* Al1 Sc5 Zn4 [No. 123]: DFT-r2SCAN bare conduction-electron plasma energy Ep 3.91 eV, smallest eigenvalue of the unscreened plasma frequency tensor 3.42 eV, lowest plasmon excitation energy 13.61 eV, solar absorptance of an opaque sample 47 %, luminous transmittance of a 10 nm thick film 26 %, width of the energy range where the principal components of Re ε differ in sign 0.00 eV